Simulation summary

crystal & space group & functional & result \\
\hline
Ta$_2$CN & P4/mmm & DFT (r2SCAN) & imaginary part of the interband dielectric function at 0.5 eV 61; imaginary part of the interband dielectric function at 0.75 eV 39; imaginary part of the interband dielectric function at 1 eV 23; imaginary part of the interband dielectric function at 1.25 eV 19; imaginary part of the interband dielectric function at 1.5 eV 17; imaginary part of the interband dielectric function at 2 eV 7.2 \\
BaGa$_2$AlGe & Imm2 & DFT (r2SCAN) & imaginary part of the interband dielectric function at 0.5 eV 36; imaginary part of the interband dielectric function at 0.75 eV 42; imaginary part of the interband dielectric function at 1 eV 31; imaginary part of the interband dielectric function at 1.25 eV 27; imaginary part of the interband dielectric function at 1.5 eV 26; imaginary part of the interband dielectric function at 2 eV 29 \\
MgAgGa$_2$ & C2/c & DFT (r2SCAN) & imaginary part of the interband dielectric function at 0.5 eV 120; imaginary part of the interband dielectric function at 0.75 eV 79; imaginary part of the interband dielectric function at 1 eV 63; imaginary part of the interband dielectric function at 1.25 eV 55; imaginary part of the interband dielectric function at 1.5 eV 47; imaginary part of the interband dielectric function at 2 eV 24 \\
La3Rh2PdIn3 & P-62m & DFT (r2SCAN) & imaginary part of the interband dielectric function at 0.5 eV 90; imaginary part of the interband dielectric function at 0.75 eV 44; imaginary part of the interband dielectric function at 1 eV 27; imaginary part of the interband dielectric function at 1.25 eV 19; imaginary part of the interband dielectric function at 1.5 eV 24; imaginary part of the interband dielectric function at 2 eV 19 \\
La4Bi2N2S & C2/m & r2SCAN+rVV10 & imaginary part of the interband dielectric function at 3 eV 10; imaginary part of the interband dielectric function at 5 eV 7.9 \\
Ag$_2$Au$_6$Sn & C2/m & DFT (r2SCAN) & imaginary part of the interband dielectric function at 3 eV 7.8; imaginary part of the interband dielectric function at 5 eV 4.9 \\
FePd$_4$Cu$_3$ & P4/mmm & DFT (r2SCAN) & imaginary part of the interband dielectric function at 3 eV 11; imaginary part of the interband dielectric function at 5 eV 5.3 \\
CeBiNpN$_2$ & I4mm & DFT (r2SCAN) & imaginary part of the interband dielectric function at 0.5 eV 21; imaginary part of the interband dielectric function at 0.75 eV 21; imaginary part of the interband dielectric function at 1 eV 20; imaginary part of the interband dielectric function at 1.25 eV 18; imaginary part of the interband dielectric function at 1.5 eV 12; imaginary part of the interband dielectric function at 2 eV 11 \\
La$_2$Ni$_7$ & P6$_3$/mmc & DFT (r2SCAN) & imaginary part of the interband dielectric function at 0.5 eV 76; imaginary part of the interband dielectric function at 0.75 eV 57; imaginary part of the interband dielectric function at 1 eV 50; imaginary part of the interband dielectric function at 1.25 eV 41; imaginary part of the interband dielectric function at 1.5 eV 33; imaginary part of the interband dielectric function at 2 eV 26 \\
Sr2Ag4ZnIn3 & P-4m2 & DFT (r2SCAN) & imaginary part of the interband dielectric function at 3 eV 3.5; imaginary part of the interband dielectric function at 5 eV 4.1 \\
Sc$_4$WRu$_5$ & P4/mmm & DFT (r2SCAN) & imaginary part of the interband dielectric function at 0.5 eV 59; imaginary part of the interband dielectric function at 0.75 eV 25; imaginary part of the interband dielectric function at 1 eV 24; imaginary part of the interband dielectric function at 1.25 eV 28; imaginary part of the interband dielectric function at 1.5 eV 27; imaginary part of the interband dielectric function at 2 eV 24 \\
LaCuAu$_2$ & C2/c & DFT (r2SCAN) & imaginary part of the interband dielectric function at 3 eV 12; imaginary part of the interband dielectric function at 5 eV 7.3 \\